Calculated properties

SnZrCa2O6 (R3), mobile electrons by HSE06 + spin-orbit coupling -> thermopower at 600 K for a doping level of 1e+18 cm⁻³ -652 μV K⁻¹, thermopower at 600 K for a doping level of 1e+19 cm⁻³ -454 μV K⁻¹, thermopower at 600 K for a doping level of 1e+20 cm⁻³ -262 μV K⁻¹, thermopower at 600 K for a doping level of 1e+21 cm⁻³ -102 μV K⁻¹
Zn6Pr2Ge3 (P-62m) by r²SCAN -> EFG Vzz (Ge) 3.46 ×10²¹ V/m², (Vxx − Vyy)/Vzz at the Ge site 0.28, modulus of the germanium nuclear quadrupole coupling e²Qq/h 16.4 MHz, highest NQR transition frequency for Ge 2.71 MHz
mixed-valence perovskite AuCsI3 by HSE06 + spin-orbit coupling -> intrinsic carrier concentration at 600 K 7.3e+16 cm^-3, intrinsic carrier concentration at 900 K 1.5e+18 cm^-3
AuNaC2 (P4/mmm) by GGA-PBEsol -> cell volume per atom 18.0 Å^3/atom
Zn6CuHf (P4/mmm) by SevenNet-0 (machine-learned potential) (remark: doubtful: it relaxed to a cell whose proportions differ from the given one's by over 8%) -> elastic stiffness constant C44 20.00 GPa, VRH Poisson's ratio 0.414, longitudinal wave velocity of the polycrystalline aggregate 3.932 km s⁻¹, vt (polycrystal) 1.506 km s⁻¹, Debye temperature from elastic wave velocities 204.9 K
Ba3Te2Se (P-3m1) by r2SCAN+rVV10 -> effective mass of electrons 0.40 m_e
BiB2O4F (P32), at 600 K by r²SCAN -> wavenumber below which modes carry 50% of the heat in a polycrystal with 100 nm grains 55 cm⁻¹, wavenumber below which modes carry 90% of the heat in a polycrystal with 100 nm grains 636 cm⁻¹
AlIn3O6 (R-3), aluminum self-interstitial, optimal growth conditions for forming the defect by r2SCAN with HSE06 band edges (remark: further charges may be stable) -> formation energy with the Fermi level at midgap 0.09 eV